| Compound | Symmetry | Case | Method | Remark | Result |
|---|---|---|---|---|---|
| BaMgAg | I4/mmm | - | DFT-r2SCAN | - | formation energy -0.18 eV per atom |
| Bi2S2Se | Immm | - | DFT-PBEsol | - | volume 29.5 Å³/atom |
| R-3m SrZrN2 (10-14)/Fm-3m SrS (100) heterointerface | - | - | r2SCAN+rVV10 with HSE06 band edges | - | VBM of SrZrN2 relative to SrS 1.98 eV; CBM of SrZrN2 relative to SrS -0.288 eV |
| Mg3ZnSe4(100) surface | P-43m | top layer half a plane of Mg, then 2 Se | r2SCAN+rVV10 | - | surface formation energy 0.96 J m-2 |
| Fe2(CO3)3 | R3 | - | r2SCAN+U | - | largest sphere-integrated spin magnetisation 4.01 Bohr magnetons |
| BaCrUO6 | C2 | - | r2SCAN+U | - | μ_0M 0.16 T |
| CuSnSeF | P4/nmm | hole transport | r2SCAN+SOC | The undoped crystal's own electrons and holes change the coefficient by 10 μV/K or more up to 10¹⁸ per cm³ at 600 K and up to 10¹⁹ at 900 K, and the second set's often at heavier doping and lower temperature too. Those values, of which some even have their sign reversed, hang on the gap, and on giving electrons and holes the same relaxation time. r2SCAN usually makes a gap too narrow. HSE06 gives these bands a gap of 1.23 eV | highest power factor normalised by the relaxation time at room temperature 32 ×10¹⁰ W/(m K² s); highest power factor normalised by the relaxation time at 600 K 64 ×10¹⁰ W/(m K² s); highest power factor normalised by the relaxation time at 900 K 85 ×10¹⁰ W/(m K² s) |
| HgCd3Te4 | P-43m | lanthanum at the mercury position (LaHg), in the growth that favours it most | r2SCAN+rVV10 with HSE06 band edges | further charges may be stable | E_form (E_F at midgap) 1.56 eV |
| Ba3Si3ON5Cl | Cc | - | r2SCAN+SOC | - | valence-band spin splitting 0.00 meV; conduction-band spin splitting 0.00 meV |
| AuBiO4 | I-4 | - | mBEEF | - | electron band mass 0.58 m₀ |
| CaMg2(SO4)3 | P63/m | electrons | HSE06+SOC | - | highest power factor normalised by the relaxation time at room temperature 3.2 ×10¹⁰ W/(m K² s); highest power factor normalised by the relaxation time at 600 K 8.7 ×10¹⁰ W/(m K² s); highest power factor normalised by the relaxation time at 900 K 14 ×10¹⁰ W/(m K² s) |
| Mg4Pd3Au2 | C2/m | - | DFT-r2SCAN | - | density of states at the Fermi level with spin-orbit coupling 0.28 per eV per atom |
| LuNiH4 | Cmcm | - | DFT-r2SCAN | - | electric field gradient V_zz at Lu 9.32 ×10²¹ V/m²; lutetium electric field gradient (EFG) asymmetry parameter 0.34; absolute value of the nuclear quadrupole coupling constant of lutetium 786 MHz; frequency of the uppermost Lu NQR line 166 MHz |
| ScRhPtCu | Pmmm | - | DFT-r2SCAN | - | electric field gradient V_zz at Cu -2.52 ×10²¹ V/m²; copper electric field gradient (EFG) asymmetry parameter 0.28; absolute value of the nuclear quadrupole coupling constant of copper 13.4 MHz; frequency of the uppermost Cu NQR line 6.79 MHz |
| UPdAs2 | P4/nmm | - | DFT-r2SCAN | doubtful: it includes the strain energy of another functional's geometry | formation energy -0.78 eV per atom |
| Zn2Sn2SbAs3 | C2 | - | HSE06+SOC | - | intrinsic S(300 K) along the σ_max axis -342 uV/K; intrinsic S(600 K) along the σ_max axis -220 uV/K; intrinsic S(900 K) along the σ_max axis -154 uV/K; intrinsic Seebeck coefficient along the second most conductive axis at room temperature -599 uV/K; intrinsic Seebeck coefficient along the second most conductive axis at 600 K -299 uV/K; intrinsic Seebeck coefficient along the second most conductive axis at 900 K -202 uV/K |
| CuCrZrS4 | P2/m | - | DFT-r2SCAN | - | volume 18.2 Å³/atom |
| SnW3Se5Te3 | P3m1 | - | TM | doubtful: it includes the strain energy of another functional's geometry | formation energy -0.10 eV per atom |
| Cd3ZnSeTe3 | R3m | -2.25% biaxial strain in the (10-10) plane | DFT-r2SCAN | - | calculated E_g 0.86 eV |
| L10 FePt | P4/mmm | - | r2SCAN+DMFT at 600 K with a fixed double counting | - | share of the density of states projected onto magnetic ions at the poorer gap edge in dynamical mean-field theory (0 if there is no gap or a wide band sets it) 0.00 % |
| YAgTeSe | P2_1 | - | r2SCAN+rVV10 and r2SCAN | - | dominant Raman mode frequency 154 cm^-1; percent area of the most intense Raman band 36; Raman efficiency of the strongest peak 1800 ×10⁻⁹ per cm per sr; Raman efficiency summed over all modes 5000 ×10⁻⁹ per cm per sr; isotropic average of the electronic dielectric tensor 8.98 |
| BaGeS3 | P2_1/c | - | DFT-HSE06 | - | calculated E_g 3.53 eV |
| Pt2PdNi4 | C2/m | spins ferromagnetic | BEEF-vdW | - | net spin moment 0.53 μ_B/atom |
| amorphous Ge–Si–S (25 at.% Ge, 39 at.% Si and 36 at.% S) | - | - | r2SCAN+rVV10 | a learned potential made the glass | density ρ 2.98 g/cm^3 |